DFT results

With HSE06+SOC, we obtain for n-type carriers in Mg$_{14}$CdZnO$_{16}$ (#47) a S (300 K, doping 1e+18 cm⁻³) of -358 uV/K, a S (300 K, doping 1e+19 cm⁻³) of -173 uV/K and a S (300 K, doping 1e+20 cm⁻³) of -49 uV/K. With r2SCAN+SOC, we obtain for n-type carriers in PbReO$_{4}$Cl (#31) a S (300 K, doping 1e+18 cm⁻³) of -707 uV/K, a S (300 K, doping 1e+19 cm⁻³) of -509 uV/K, a S (300 K, doping 1e+20 cm⁻³) of -311 uV/K and a S (300 K, doping 1e+21 cm⁻³) of -116 uV/K.